First-principles data

compound & symmetry & method & result \\
\hline
Cd2Ga2S5 & P-3m1 & r2SCAN+D3(BJ) & conventional cell volume (9 atoms) 190.6 Å³; volume per atom 21.18 Å³ \\
CaO$_{4}$Pb$_{3}$ & Cmmm, #65 & WC & conventional cell volume (16 atoms) 266.2 Å³ \\
NaAu2 & P6/mmm & PBEsol & conventional cell volume 55.82 Å³; number of formula units Z 1; volume per atom 18.61 Å³ \\
α'-strontium orthosilicate & - & r2SCAN & conventional cell volume 389.2 Å³; number of atoms in the cell 28 \\